With r2SCAN, we obtain for Nd2CaB15H2 (I4/mmm, no. 139) a volume of the unit cell of 800.8 Å³ and a number of atoms in the cell of 80. With HSE06, we obtain for ZrPr2O2 (I4/mmm, no. 139) (remark: doubtful: it relaxed to a cell whose proportions differ from the given one's by over 8%) a volume of the unit cell of 245.6 Å³ and a number of atoms in the cell of 10. Calculations on magnesium silicon arsenide (MgSiAs2) (P3m1, no. 156) with LDA yield a volume of the unit cell of 93.89 Å³ and a number of atoms in the cell of 4. Calculations on 4H-Ag (P63/mmc) with r2SCAN yield a volume of the unit cell of 69.16 Å³, a number of atoms in the cell of 4 and a volume per atom of 17.29 Å³. Calculations on CuRbSe (P6_3/mmc, no. 194) with HSE12 yield a volume of the unit cell (Z = 2) of 157.8 Å³ and a volume per atom of 26.31 Å³. Calculations on Zn2La3 (I4/mmm, no. 139) with r2SCAN yield a volume of the unit cell (Z = 2) of 286.4 Å³. Calculations on Rb2AuInI6 (Fm-3m) with LDA yield a volume of the unit cell of 1536 Å³ and a number of formula units Z of 4. With PET-OMAD-S (machine-learned potential), we obtain for ScGaN2 (P3m1, no. 156) a volume of the unit cell (12 atoms) of 123.4 Å³. With PBEsol, we obtain for InPtY2 (P4/mmm, no. 123) a volume of the unit cell (4 atoms) of 92.47 Å³. With r2SCAN, we obtain for Na5NiO2S (P4/mmm) a volume of the unit cell of 165.2 Å³ and a number of atoms in the cell of 9. With PBEsol, we obtain for Sn2CuAuPt4 (Amm2, no. 38) a volume of the unit cell of 258.4 Å³ and a number of formula units Z of 2. Calculations on TaNbMn2Ru4 (R-3m) with PBE yield a volume of the unit cell (hexagonal axes, 24 atoms) of 356.6 Å³ and a volume per atom of 14.86 Å³.